* Ta₂Mn₃Si (P6₃/mmc): DFT-r2SCAN L* value 80, a* coordinate in CIELAB color space 1, b* 3, chroma (C*ab) 3
* CsZnVP6O18 (P1): r2SCAN+U elastic constant C24 -9.9 GPa, elastic constant C25 -6.6 GPa, elastic constant C26 10.2 GPa, elastic constant C34 3.7 GPa, elastic constant C35 -9.1 GPa, elastic constant C36 5.8 GPa